Computed values

cubic MgNi2Ga intermetallic (Fm-3m) by DFT-r2SCAN => unscreened intraband plasma energy 6.69 eV, energy of the lowest plasmon mode 15.26 eV, Q_LSP (−ε′/ε″) at 633 nm 0.36, solar energy absorption of an opaque layer 39 %, daylight transmittance of a 10 nm film 42 %, average interband dielectric loss factor ε″ over the 800–2500 nm band 8.8
orthorhombic YbAuSn intermetallic (Imm2) by DFT-r2SCAN => unscreened intraband plasma energy 2.04 eV, minimum unscreened plasma energy over polarizations 1.52 eV, energy of the lowest plasmon mode 13.00 eV, solar energy absorption of an opaque layer 44 %, daylight transmittance of a 10 nm film 22 %, spectral extent of optical hyperbolicity 0.00 eV
Sr2YIrO6 (Fm-3m) by DFT-r2SCAN => unscreened intraband plasma energy 2.08 eV, energy of the lowest plasmon mode 1.07 eV, above-plasmon transparency window width 1.37 eV, solar energy absorption of an opaque layer 78 %, daylight transmittance of a 10 nm film 87 %, average interband dielectric loss factor ε″ over the 800–2500 nm band 0.30
tetragonal YB2C (P42/mbc) by DFT-r2SCAN => unscreened intraband plasma energy 2.19 eV, minimum unscreened plasma energy over polarizations 1.83 eV, energy of the lowest plasmon mode 17.24 eV, solar energy absorption of an opaque layer 53 %, daylight transmittance of a 10 nm film 52 %, spectral extent of optical hyperbolicity 0.00 eV
monoclinic Sr2SbO2Te2 (C2/m) by r2SCAN+rVV10 => unscreened intraband plasma energy 2.09 eV, minimum unscreened plasma energy over polarizations 0.43 eV, energy of the lowest plasmon mode 1.00 eV, onset of interband transitions 1.32 eV, above-plasmon transparency window width 0.32 eV, solar energy absorption of an opaque layer 71 %
tetragonal HoCu4Al8 intermetallic (I4/mmm) by DFT-r2SCAN => unscreened intraband plasma energy 4.49 eV, minimum unscreened plasma energy over polarizations 4.42 eV, energy of the lowest plasmon mode 16.37 eV, Q_LSP (−ε′/ε″) at 633 nm 0.10, solar energy absorption of an opaque layer 32 %, daylight transmittance of a 10 nm film 12 %
Ni4Zn5 (I4/mmm) by DFT-r2SCAN => unscreened intraband plasma energy 4.95 eV, minimum unscreened plasma energy over polarizations 4.62 eV, energy of the lowest plasmon mode 13.33 eV, Q_LSP (−ε′/ε″) at 633 nm 0.34, solar energy absorption of an opaque layer 36 %, daylight transmittance of a 10 nm film 31 %
Y3Mg8 (R-3m) by DFT-r2SCAN => unscreened intraband plasma energy 3.29 eV, energy of the lowest plasmon mode 11.34 eV, Q_LSP (−ε′/ε″) at 633 nm 0.28, solar energy absorption of an opaque layer 38 %, daylight transmittance of a 10 nm film 25 %, spectral extent of optical hyperbolicity 0.00 eV